crystal  space group  theory  result
damiaoite (PtIn2)  -  PBEsol  cell volume (Z = 4) 259.1 Å³
In5As4P  R3m  r²SCAN  volume of the unit cell (hexagonal axes) 837.6 Å³; number of formula units Z 3
Mg2ZnPb3Se3Te3  P31m  HISS  volume of the unit cell (12 atoms) 369.2 Å³; volume per atom 30.77 Å³
ScRhAl5  P4/mmm  r²SCAN  conventional cell volume (7 atoms) 118.1 Å³; volume per atom 16.87 Å³
BaCaCdS3  Cmcm  PBEsol  cell volume (Z = 4) 597.9 Å³
Ca4Gd3At17  Cm  r²SCAN  volume of the conventional unit cell 2423 Å³; number of atoms in the cell 48; volume per atom 50.47 Å³
Cu5Zn4Te3O18  C2/c  r²SCAN  conventional cell volume 1345 Å³; number of formula units Z 4; volume per atom 11.21 Å³
Ga4SeS3  Pm  r²SCAN  unit cell volume 189.7 Å³; number of formula units Z 1